{"formula": "LiRh", "sg": "P-6m2", "xc": "DFT-r2SCAN", "Néel point [K]": 162, "TMF [K]": 214, "Weiss constant θ [K]": 196, "bandwidth of the spin-wave dispersion [meV]": 459, "maximum magnon velocity [km s⁻¹]": 27, "velocity of the slowest spin waves [km s⁻¹]": 8.5}
{"formula": "HfZrFe2", "sg": "P4/mmm", "xc": "DFT-r2SCAN", "Néel point [K]": 498, "TMF [K]": 584, "Weiss constant θ [K]": 214, "velocity of the slowest spin waves [km s⁻¹]": 41}
{"formula": "CsLuMnSe3 (cesium lutetium manganese selenide)", "sg": "Cmcm", "xc": "DFT-r2SCAN", "Néel point [K]": 117, "TMF [K]": 261, "Weiss constant θ [K]": -324, "bandwidth of the spin-wave dispersion [meV]": 31, "maximum magnon velocity [km s⁻¹]": 19}
{"formula": "AgIrF6 (silver iridium fluoride)", "sg": "I-4m2", "xc": "DFT-r2SCAN", "Néel point [K]": 19, "TMF [K]": 25, "Weiss constant θ [K]": -28, "bandwidth of the spin-wave dispersion [meV]": 6.8, "maximum magnon velocity [km s⁻¹]": 3.2}